CmTi2O6 [#12] was studied in r2SCAN+U, where its energy of formation equals -3.2 eV/atom. Within r2SCAN+rVV10, the tetragonal BaTiO3(100)/cubic MgSe2(100) interface is found to have a work of separation of 0.658 J/m², a shortest distance across of 1.99 Å and an interface dipole of -0.694 eV.